Computed values

formula	space group	theory	unit cell volume (Z = 1) [Å³]
ScNb3In2C2	P3m1	r²SCAN	130.2